Computed values

[r2SCAN+rVV10] Cu2ZrTe3 (No. 12), (100) surface plane, Cu termination above Te: Δz of surface Cu (positive away from the slab center) = -0.37 Å
[r2SCAN+rVV10] Mn3TeS8 (R-3m), (0001) surface, ending in 4 S over Mn3Te: Δz of surface S (positive away from the slab center) = 0.01 Å
[r2SCAN+U] BaVAs2O8 (No. 14), (110) surface plane, Ba termination above O: Δz of surface Ba (positive away from the slab center) = -0.70 Å
[r²SCAN] Na4P4O8N4H4·2H2O (No. 15), (10-1) surface plane, H termination above H, NaO and O: Δz of surface H (positive away from the slab center) = -0.98 Å
[r²SCAN] Sc2In (No. 194), (10-10) surface plane, half a layer of Sc termination above ScIn: Δz of surface Sc (positive away from the slab center) = -0.36 Å
[r²SCAN] MnZr2Se4 (C2/m), (001) surface, ending in Se over Zr: Δz of surface Se (positive away from the slab center) = 0.05 Å
[r²SCAN] Co2Ni7 (P-31m), (10-10) surface, ending in half a plane of Ni over CoNi2: Δz of surface Ni (positive away from the slab center) = -0.12 Å
[r2SCAN+rVV10] SrIrSi (No. 129), (001) surface plane, Sr termination above Si: Δz of surface Sr (positive away from the slab center) = -0.04 Å